Calculations on n-type carriers in La2GaN3 in C2/c, No. 15 with r²SCAN + spin-orbit coupling yield a S (900 K, doping 1e+18 cm⁻³) of -729 uV/K, a S (900 K, doping 1e+19 cm⁻³) of -531 uV/K, a S (900 K, doping 1e+20 cm⁻³) of -335 uV/K and a S (900 K, doping 1e+21 cm⁻³) of -152 uV/K.

Calculations on CaZn6Ga6 in Immm, No. 71 with r2SCAN yield a shear modulus G of 16.0 GPa, an E of 44.5 GPa, a Poisson ratio (ν) of 0.39, a density ρ of 6.49 g/cm3, a hydrostatic bulk modulus of 68.7 GPa and a universal anisotropy of 0.49.

With PET-OMat-S (machine-learned potential), we obtain for CsLaSe2 in P-3m1 (remark: without LO-TO splitting) a highest-frequency Γ mode without LO–TO splitting of 155 cm-1.

Calculations on chalcopyrite Ga0.5Al0.5N (at a temperature of 600 K) with r2SCAN yield a κL of 40 W m⁻¹ K⁻¹, a monoisotopic lattice thermal conductivity of 40 W m⁻¹ K⁻¹, a phonon thermal conductivity for a grain size of 100 nm of 18 W m⁻¹ K⁻¹, a thermal diffusivity due to phonons of 12 mm²/s, a volumetric heat capacity at constant volume of 3.36 MJ/(m³ K) and a heat-capacity-weighted anharmonic linewidth (% of frequency) of 0.76.

Calculations on ZrRh in Cmcm, No. 63 with r2SCAN yield a CIELAB lightness L* of 78, a CIELAB red-green coordinate a* of 0.00, a colour coordinate b* of 3 and a C*ab of 3.

With HISS, we obtain for Cu2SiSe3 in Imm2, No. 44 (using the Cu2SiS3 cell parameters) a theoretical smallest valence-to-conduction band gap at the same k-point of 1.168 eV.

With r2SCAN, we obtain for Zr3RuIr2Ga3 in P-62m, No. 189 a number of electrons in occupied 4d states per Zr atom of 3.0, a barycentre of the filled part of the Zr 4d band referenced to the Fermi energy of -2.64 eV, a number of electrons in occupied 4d states per Ru atom of 7.4, a barycentre of the filled part of the Ru 4d band referenced to the Fermi energy of -2.25 eV, a number of electrons in occupied 5d states per Ir atom of 7.9 and a barycentre of the filled part of the Ir 5d band referenced to the Fermi energy of -3.16 eV.

Calculations on Te vacancy in hexagonal Ge2Sb2Te5 in P-3m1 (site 2d at 1/3 2/3 0.41, in the growth that favours it most) with r²SCAN+rVV10 with HSE06 band edges (remark: further charges may be stable) yield a formation energy with the Fermi level at midgap of 1.11 eV.

With r2SCAN, we obtain for Ti3TaC4 in Cmmm, No. 65 a plasma frequency ωp of 5.29 eV, an rms band velocity at the Fermi level of 7.09 ×10⁵ m/s, an electrical resistivity times electron MFP of 12.6 ×10⁻¹⁶ Ω m², a minimum plasma frequency of 5.28 eV, a ħω_p (max) of 5.30 eV and a ρλ along the most favorable axis of 12.6 ×10⁻¹⁶ Ω m².

Calculations on Ga on the Al site (GaAl) in ordered Ga0.25Al0.75P in P-43m, No. 215 (optimal growth conditions for forming the defect) with r²SCAN with HSE06 band edges yield a defect formation energy ΔHD,q (q = 0, EF = EV) of 0.01 eV.

Calculations on layered perovskite Sr2VO4 ((001) plane strained biaxially by +1.5%, remaining dimensions unchanged) with PBEsol yield a net magnetic moment μ of 0.12 μ_B/atom.

With PBEsol, we obtain for Li2Ba2SbAs in P-6m2, No. 187 (remark: without LO-TO splitting) a highest-frequency Γ mode without LO–TO splitting of 367 cm-1.